Computed values

YScAl4 (F-43m), (110) surface, ending in half a plane of Al over YScAl2 by r2SCAN meta-GGA => specific surface energy 1.44 J/m2